Calculated properties

## ZrSiO4 (I41/amd), P on Si's site next to Y on Zr's site
DFT-r2SCAN results
lowest energy found relative to the nearest pair (charge 0, 4.68 Å apart): 0.23 eV

## digallium tritelluride (Ga$_2$Te$_3$) (Cc), Ga-site Mg, 4a site (0, 0.09, 0), most favorable growth conditions for the defect
r2SCAN+rVV10 with HSE06 band edges results
formation energy with Fermi level at valence band top (charge 0): 0.82 eV
formation energy with Fermi level at valence band top (charge -1): 0.84 eV